Calculated properties

- Cs2NaCrBr6 (space group P-3m1): r2SCAN+U+rVV10 shifted to the HSE06 gap refractive index at 589 nm (across c) 1.92, refractive index at 589 nm (along c) 1.89
- BaAu4Bi4 (space group P4_2/nmc): r2SCAN+rVV10 states at Fermi level with spin-orbit coupling 0.47 per eV per atom
- OsSi (110) [P2_13] covered by Al (110) [Fm-3m]: r2SCAN+rVV10 shortest distance across 2.50 Å, interface dipole -1.29 eV
- Cd3Be2Se5 (space group Imm2): DD-r2SCANH theoretical band gap 2.50 eV